Simulation summary

Calculations on RbZn(HSeO3)2Cl (P2/c) (at 300 K) with DFT (r2SCAN) yield a third- to second-order force ratio F_3/F_2 in percent at classical thermal displacements of 17.
With r2SCAN+SOC, we obtain for HfZrTiNi2Pd2As4 (Pm) (remark: The undoped crystal's own electrons and holes change the coefficient by 10 μV/K or more up to 10²⁰ per cm³ at 300 K, up to 10²¹ at 600 K and up to 10²¹ at 900 K, and the second set's often at heavier doping and lower temperature too. Those values, of which some even have their sign reversed, hang on the overlap, and on giving electrons and holes the same relaxation time. r2SCAN can close a real gap. HSE06 gives these bands no gap) an undoped electrical conductivity over relaxation time along the third principal axis at room temperature of 6.2 ×10¹⁸ per Ω m s, an undoped electrical conductivity over relaxation time along the third principal axis at 600 K of 8.9 ×10¹⁸ per Ω m s and an undoped electrical conductivity over relaxation time along the third principal axis at 900 K of 11 ×10¹⁸ per Ω m s.
Calculations on YIr2CuB (P4/mmm) with DFT (r2SCAN) yield an absorptive part ε_2 of the interband dielectric function averaged from 800 to 2500 nm of 11.
Calculations on CH3F2NOS (P-1) (at 0.5 GPa) with r2SCAN+D4 yield a mean atomic volume of 10.7 Å³/atom.
Calculations on La3Mg2Pt2AuIn (Amm2) with DFT (r2SCAN) yield a mean Bader atomic volume of lanthanum of 23.0 Å^3, a mean Bader atomic volume of magnesium of 8.1 Å^3, a mean Bader atomic volume of platinum of 34.6 Å^3, a mean Bader atomic volume of gold of 37.8 Å^3 and a mean Bader atomic volume of indium of 25.3 Å^3.
With r2SCAN+U+rVV10, we obtain for Mn(N2H5)2(SO4)2 (P-1) a constant-volume specific heat (Cv, 298 K) of 0.901 kJ/(kg K).
Calculations on ZrHfZn4 (F-43m) (on the lattice of ZrTiZn4) with DFT (r2SCAN) yield a calculated energy band gap of 0.00 eV.
Calculations on the CaO2(0 0 1) surface (I4/mmm) with DFT (r2SCAN) yield a VBM depth below vacuum of 5.63 eV.